Calculated properties

Crystal  Symmetry  Method  ρ [g/cc]  Cohesive energy of the solid [eV atom⁻¹]
KAl2SbO6  C2/m  r2SCAN  3.60  5.25